Simulation summary

Crystal & Symmetry & Method & Result \\
\hline
KTl2OsBr8 & P2/m & HSE06 & calculated minimum vertical gap between the valence and conduction bands 0.35 eV \\
NaAuCl6 & C2/m & r2SCAN+rVV10 shifted to the HSE06 gap & absorption threshold for vertical transitions at α = 1 μm⁻¹ 3.22 eV; calculated energy difference ΔE (absorption onset minus band gap) 0.17 eV; absorption threshold for vertical transitions at α = 10 μm⁻¹ 3.60 eV; linear absorption coefficient (direct transitions, 589 nm) 0.00 per μm; photovoltaic efficiency limit of a 0.5 μm film from direct optical transitions 2.6 % \\